Crystal & Symmetry & Method & Aggregate shear-wave velocity V$_S$ [km/s] & θ$_D$ from elastic constants [K] \\
\hline
SrPbCuO2F2 & Cmcm & SevenNet-l3i5 (machine-learned potential) & 2.274 & 306.8 \\